Calculated properties

| compound | symmetry | case | theory | result |
|---|---|---|---|---|
| Ag2MgSnCl6 | R3, rhombohedral | - | PET-MAD-S 1.6 (machine-learned potential) | lowest optical phonon at the zone centre (negative if imaginary) 34.51 cm⁻¹ |
| RaAg6F12 | R-3m, rhombohedral | - | r²SCAN | volume 14.8 Å³ per atom |
| Sc3Cu4Ga7 | C2/m | - | r²SCAN | bulk modulus 106 GPa |
| CsRb2CeCl6 | P21/c, monoclinic | - | r2SCAN+U | magnetic moment 0.10 μB per atom |
| GdPuMn2As2O2 | P4mm, tetragonal | - | r²SCAN | magnetisation 0.16 T; spin polarisation at Fermi level -100 % |
| ScNi4Al3 | R-3m, rhombohedral | - | r2SCAN+DMFT at 600 K with a fixed double counting | magnetic ions' share of the states at the poorer edge of the gap by DMFT, taken as 0 if there is no gap or a wide band sets it 0.00 % |
| TaNi2 | Fd-3m | - | GGA-PBEsol | Poisson's ratio (Hill average) 0.308; longitudinal speed of sound in a polycrystal 5.470 km/s; transverse speed of sound in a polycrystal 2.883 km/s; elastic Debye temperature 413.7 K |
| LaRh3GaB | Cmcm, orthorhombic | - | r²SCAN | formation energy -0.73 eV per atom |
| BaCo4B4 | P42/n, tetragonal | - | r²SCAN | electrons per atom (filled shells, Ba 5p) 5.9; band centre from the Fermi level (filled shells, Ba 5p) -12.46 eV; electrons per atom (filled shells, Co 3d) 7.8; band centre from the Fermi level (filled shells, Co 3d) -2.26 eV; electrons per atom (filled shells, B 2p) 2.7; band centre from the Fermi level (filled shells, B 2p) -4.03 eV |
| MgCu2SnSeTe3 | Cm, monoclinic | - | PET-MAD-S 1.6+D3(BJ) (machine-learned potential) | shear modulus (Hill average) 18.29 GPa; Young's modulus (Hill average) 48.97 GPa; Poisson's ratio (Hill average) 0.339; longitudinal speed of sound in a polycrystal 3.711 km/s; transverse speed of sound in a polycrystal 1.832 km/s; elastic Debye temperature 201.9 K |
| CuHgPu2O8 | Pm, monoclinic | - | r²SCAN | calculated least direct gap 0.73 eV; calculated band gap with spin-orbit coupling 0.64 eV |
| Ca6In2O | Fm-3m | - | r2SCAN+D3(BJ)-ATM | volume 26.9 Å³ per atom |
| Ag4PtSe3 | R-3, rhombohedral | - | r2SCAN+rVV10 | density 9.04 g/cm³; energy above competing phases 39 meV/atom; cohesive energy 3.54 eV/atom; states at Fermi level 0.13 per eV per atom |
| La2ZrIrP2O2 | P-4m2, tetragonal | - | r²SCAN | states at the Fermi level per eV per atom of its element (La 5d) 0.026; states at the Fermi level per eV per atom of its element (La 4f) 0.013; states at the Fermi level per eV per atom of its element (Zr 4d) 0.26; states at the Fermi level per eV per atom of its element (Ir 5d) 0.67; states at the Fermi level per eV per atom of its element (P 3p) 0.16; states at the Fermi level per eV per atom of its element (O 2p) 0.011 |
| Ba2YRu0.25Ir0.75O6 | Fm-3m | random alloy | HSE | calculated band gap 1.33 eV |
| LaSbOTe2 | P4/nmm | - | r2SCAN+rVV10 | nearest neighbours (La–O) 2.42 Å; nearest neighbours (Sb–Te) 2.76 Å |